ScIr₂Ga [P4/mmm]
functional: DFT (r2SCAN)
V_zz(Sc): -1.28 ×10²¹ V/m²
Sc-site field-gradient asymmetry parameter: 0.00
absolute value of eQV_zz/h at the scandium nucleus: 6.83 MHz
highest Sc NQR frequency: 1.46 MHz
V_zz(Ga): 2.26 ×10²¹ V/m²
Ga-site field-gradient asymmetry parameter: 0.00

Na₃Li(CO₃)₂ [C2/m]
functional: DFT (r2SCAN)
ΔE_f: -1.9 eV per atom

CeWO₄Cl [Pc]
functional: RPBE
net spin moment: 0.1 μ_B/atom

FeTiF₆ [P1̄]
functional: r2SCAN+U
pressure derivative of the band gap: 4.8 meV/GPa
computed bandgap volume deformation potential α_V: -0.06 eV
computed rate of change of the minimum vertical gap with the natural logarithm of volume: -0.10 eV
log-log slope of magnetic moment versus volume: 0.01
modulus of hydrostatic compression: 12.4 GPa

BaGeP [Pmma]
functional: r2SCAN+rVV10
Im ε_inter at ħω = 0.5 eV: 5.1
Im ε_inter at ħω = 0.75 eV: 6.0
Im ε_inter at ħω = 1 eV: 7.5
Im ε_inter at ħω = 1.25 eV: 7.5
Im ε_inter at ħω = 1.5 eV: 6.2
Im ε_inter at ħω = 2 eV: 7.8

La₂Mn₃Cu₉As₇ [P6̄]
functional: DFT (r2SCAN)
elastic stiffness C11: 164 GPa
elastic stiffness C12: 69.5 GPa
elastic stiffness C13: 64.7 GPa
elastic stiffness C33: 183 GPa
elastic stiffness C44: 40.6 GPa

orthorhombic SnS [Pnma], In incorporated on the Sn sublattice (InSn)
functional: r2SCAN+rVV10 with HSE06 band edges
no-phonon line energy for electron trapping by the defect in charge state 0: 0.86 eV
relaxation energy for electron capture in charge state 0: 0.34 eV
avg. phonon energy (e⁻ capture at q = 0): 24 meV
S (Huang–Rhys, lower bound) for e⁻ capture at q = 0: 14.2
classical nonradiative multiphonon (NMP) barrier for electron capture in charge state 0: 0.19 eV
free-to-bound emission peak (radiative electron capture, initial q = 0): 0.51 eV

Cd3Zn4Te7 [Cm]
functional: Stillinger-Weber (force field)
V/N: 31 Å³ per atom

Ba3CaP2Br2 [Cm]
functional: hybrid DFT (HSE06)
computed band gap E_g: 2.0 eV

ScFePt2 [P4/mmm]
functional: DFT (r2SCAN)
B_0: 177 GPa

NaErSe₂ [R3̄m]
functional: DFT (r2SCAN)
remark: 4f levels left out
computed band gap E_g: 2.3 eV

BiCuP₂Se₆ [R3̄]
functional: r2SCAN+rVV10
electron DOS effective mass: 0.33 m0
conduction band effective density of states N_c at 300 K: 4.8e+18 cm⁻³
gap to the next-higher conduction band: 0.11 eV
effective mass of holes: 2.7 m0
effective hole mass for density of states calculations: 5.6 m0
effective valence band density of states (300 K): 3.3e+20 cm⁻³

Al(NH3)2I3 [C2/m]
functional: r2SCAN+rVV10
V/N: 17 Å³ per atom

Bi₆O₈F [R3̄]
functional: DFT (r2SCAN)
d_NN(Bi–O): 2.24 Å
d_NN(Bi–F): 2.88 Å

KBaCu₂Sb₂ (101̄3) [P3̄m1]
functional: r2SCAN+rVV10
vacuum work function: 3.5 eV

K₂Na₃OsO₆ [C2/m]
functional: DFT (r2SCAN)
V/N: 14 Å³ per atom

AlInSbBi [Pmm2], -1.6% biaxial strain parallel to (010)
functional: vdW-DF2
strain energy E_s: 4.017 meV/atom
half-trace of the in-plane stress tensor (compression negative): -1.047 GPa

Lu₃O₄Br [P4/mmm]
functional: MACE-MPA-0 (machine-learned potential)
remark: doubtful: the cell is unstable against strain in DFT
c11: 206.3 GPa
c12: 68.88 GPa
c13: 29.79 GPa
c33: 158.8 GPa
c44: -28.96 GPa

Tb4MgIr [F-43m]
functional: DFT (r2SCAN)
shear elastic modulus: 26.4 GPa
E-modulus: 69.2 GPa
Poisson coefficient: 0.31
mass per unit volume: 8.73 g/cm^3
modulus of hydrostatic compression: 60.1 GPa
universal anisotropy index (5G_V/G_R + K_V/K_R − 6): 0.01

ZnCoF₄ [C2/c]
functional: r2SCAN+U
electron effective mass m*: 0.53 m0

Ag₂CdSiTeS₃ [Cm], conduction-band electrons
functional: HSE06 + spin-orbit coupling
thermopower at 600 K for a doping level of 1e+18 cm⁻³: -380 μV/K
thermopower at 600 K for a doping level of 1e+19 cm⁻³: -192 μV/K
thermopower at 600 K for a doping level of 1e+20 cm⁻³: -63 μV/K

Hf₂AuSi₂ [P4/mbm]
functional: DFT (r2SCAN)
unscreened Drude ħω_p: 3.25 eV
lowest principal unscreened plasma frequency: 2.90 eV
first (lowest) plasmon energy: 16.77 eV
α_s (opaque sample): 49 %
light transmittance τ_v of a 10 nm layer: 22 %
energy width ΔE of the hyperbolic window: 0.00 eV

K₂PbCdI₆ [R3]
functional: r2SCAN+rVV10
distance to the convex hull: 49 meV/atom
E_coh: 2.56 eV per atom
mass per unit volume: 4.56 g/cm^3
E_form (SOC): -1.029 eV per atom

Ba₅In₂P₆ [Pbam]
functional: r2SCAN+rVV10 shifted to the HSE06 gap
refractive index at 589 nm for light polarized along a: 3.78
refractive index n along [010] at λ = 589 nm: 3.70
refractive index for 589 nm light polarised parallel to the c-axis: 3.02

CaSn₀.₇₅Ru₀.₂₅O₃ [Pnma], random solid solution
functional: DFT (r2SCAN)
average nearest-neighbor distance d(Sn–O): 2.06 Å
average nearest-neighbor distance d(Ru–O): 2.01 Å

Ge₅Te₆ (221̄) [C2/m]
functional: r2SCAN+D4
surface energy σ: 0.3 J/m2

FrGdO₂ [P6₃/mmc], Gd-155 Mossbauer data
functional: DFT (r2SCAN)
δ(Gd) relative to the SmPd₃ source: 0.53 mm/s
quadrupole coupling eQV_zz at the Gd site: 9.99 mm/s
V_zz(Gd): 22.7 ×10²¹ V/m²
Gd-site field-gradient asymmetry parameter: 0.00

Na₃TaSe₄ (310) [I4̄3m]
functional: r2SCAN+rVV10
remark: perhaps lowered by a distortion
surface energy σ: 0.5 J/m2

Mg₂CdZn₄O₇ [R3m], neutral Zn vacancy (VZn) (site 1 of 4), supercell size: 42 atoms, reference: pure elements
functional: DFT (r2SCAN)
formation enthalpy: 6.3 eV

tetragonal Ga₂AsP(100) [zincblende (110)] on tetragonal bismuth oxyselenide (103)
functional: r2SCAN+rVV10 with HSE06 band edges
ΔE_v (Ga₂AsP relative to Bi₂O₂Se): 0.85 eV

Y₂GaSi₂ [Immm]
functional: DFT (r2SCAN)
V_zz(Si): -4.09 ×10²¹ V/m²
Si-site field-gradient asymmetry parameter: 0.68

RbSbB₂O₆ [Pmn2₁]
functional: DFT (r2SCAN)
remark: has imaginary modes
most negative phonon frequency: -108 cm⁻¹
highest phonon frequency ω_max: 1510 cm⁻¹
frequency of the uppermost LO branch as q → 0: 1510 cm⁻¹